[PET-OMat-S (machine-learned potential)] Ta4W in I4/m: volume of the conventional unit cell = 178.2 Å³, number of atoms in the cell = 10, volume per atom = 17.82 Å³
[PET-OMAD-S (machine-learned potential)] Sc2PdAg in Fm-3m: volume of the conventional unit cell = 292.1 Å³, number of atoms in the cell = 16, volume per atom = 18.26 Å³
[r2SCAN meta-GGA] Be2Ce3Si4 in C2/m, No. 12: volume of the conventional unit cell = 350.8 Å³, number of atoms in the cell = 18
[DFT (PBEsol)] Cu2CdGeTe4 in I-42m: volume of the conventional unit cell (16 atoms) = 449.6 Å³
[r²SCAN+rVV10] anti-Ruddlesden-Popper OSb2Sr4: volume of the conventional unit cell = 422.9 Å³, number of atoms in the cell = 14, volume per atom = 30.21 Å³
[vdW-DF-cx] hexagonal Bi2Ge2Te5: volume of the conventional unit cell (Z = 1) = 273.2 Å³, volume per atom = 30.36 Å³
[r2SCAN meta-GGA] Hf2Rh3Y2 in R-3m, No. 166: volume of the conventional unit cell (hexagonal axes, Z = 3) = 443.6 Å³
[r2SCAN meta-GGA] CsTaTe3 in P6_3/mmc, No. 194: volume of the conventional unit cell = 374.0 Å³, number of formula units Z = 2, volume per atom = 37.40 Å³
[SevenNet-0 (machine-learned potential)] GaIn6N7 in R3m, No. 160: volume of the conventional unit cell (hexagonal axes) = 652.7 Å³, number of atoms in the cell = 42
[rVV10] WMo3S8 in P-6m2: volume of the conventional unit cell = 222.6 Å³, number of formula units Z = 1
[PET-OMat-S (machine-learned potential)] AgHf4In3 in I4/mmm, No. 139: volume of the conventional unit cell (Z = 2) = 337.6 Å³, volume per atom = 21.10 Å³
[HSE06 hybrid DFT] AlGaTiV in Pmmm, No. 47: volume of the conventional unit cell (Z = 1) = 58.96 Å³
[r2SCAN meta-GGA] Al14Ti in P4_2/mnm, No. 136: volume of the conventional unit cell = 488.1 Å³, number of formula units Z = 2, volume per atom = 16.27 Å³
[r2SCAN meta-GGA] S7Sr4W3 in Fm-3m, No. 225: volume of the conventional unit cell (Z = 8) = 2689 Å³
[DFT (PBE)] GeO4Si in I-4m2, No. 119: volume of the conventional unit cell (12 atoms) = 230.4 Å³, volume per atom = 19.20 Å³
[DFT-LDA] C4Ge3Si6Zr in R3m, No. 160: volume of the conventional unit cell (hexagonal axes) = 598.9 Å³, number of atoms in the cell = 42
[DFT (PBE)] HfN5Nb2Ti2 in R3m, No. 160: volume of the conventional unit cell (hexagonal axes) = 315.2 Å³, number of formula units Z = 3
[r2SCAN meta-GGA] Ni2Sc3Y2 in C2/m, No. 12: volume of the conventional unit cell (14 atoms) = 310.5 Å³
[DFT (PBEsol)] Ag3SbS2TeSe in P1: volume of the conventional unit cell = 205.5 Å³, number of formula units Z = 1
[r²SCAN+U] MnO5ScTi in Pbam, No. 55: volume of the conventional unit cell (32 atoms) = 347.5 Å³
[mBEEF] IrMoO6Ru in P3m1, No. 156: volume of the conventional unit cell (Z = 1) = 86.97 Å³
[r²SCAN+D3(BJ)] AuNbS3 in P2_1/m, No. 11: volume of the conventional unit cell (10 atoms) = 210.6 Å³, volume per atom = 21.06 Å³
[r2SCAN meta-GGA] AgCuS in Cmcm, No. 63: volume of the conventional unit cell (Z = 4) = 219.9 Å³
[MACE-MPA-0 (machine-learned potential)] CGaSc3 in P6_3/mmc, No. 194: volume of the conventional unit cell (10 atoms) = 180.1 Å³, volume per atom = 18.01 Å³